DFT results

r2SCAN+U+rVV10 run on Cr2MoO8 (space group No. 8) finished: m*e (∥ layers) = 3.5 m0, n-type DOS effective mass = 6.1 m0, electron effective density of states (Nc) at 300 K = 3.8e+20 cm⁻³, ΔE to next CB (same spin) = 0.01 eV, mh = 21 m0, hole effective mass parallel to the layers = 16 m0
r²SCAN run on a-Ge–Se–S (20 at.% Ge, 48 at.% Se and 32 at.% S) (remark: a learned potential made the glass) finished: static dielectric constant ε0 = 7.432